First-principles data

crystal & space group & functional & frequency ω of the strongest infrared-active mode [cm⁻¹] & intensity of the strongest infrared line [km/mol] & total infrared absorption intensity [km/mol] & maximum polar-mode LO frequency ω$_{LO}$ [cm⁻¹] \\
\hline
ZnCoTeO$_6$ & P$\bar{3}$1c, no. 163 & r2SCAN+U and HSE06 & 448 & 2577 & 6334 & 733 \\
CuInHfSe$_2$S & Cmcm, no. 63 & r2SCAN meta-GGA & 97 & 679 & 2549 & 288 \\
BaAlH5 & Pna21 & r2SCAN meta-GGA & 693 & 3884 & 14947 & 1750 \\
Ba$_2$Y$_3$Si$_2$O$_8$F$_5$ & Pba2, no. 32 & r2SCAN meta-GGA & 896 & 1288 & 11225 & 1015 \\